orthorhombic Mo3C (Pnma, #62); r2SCAN+rVV10; conventional cell volume: 203.5 Å³; number of formula units Z: 4; volume per atom: 12.72 Å³
hexagonal Co2Ge (P63/mmc); PBEsol; conventional cell volume (6 atoms): 66.56 Å³